Computed values

Compound & Symmetry & Theory & Result \\
\hline
Ba2AuO2Br & R-3m & r2SCAN+rVV10 & shear modulus 14.0 GPa; Young's modulus 38.2 GPa; Poisson's coefficient ν 0.37; theoretical density 6.08 g/cc; incompressibility K 47.4 GPa; AU 0.68 \\
chalcopyrite zinc germanium phosphide & I-42d & r2SCAN+rVV10 & shear modulus 55 GPa; Young's modulus 137 GPa \\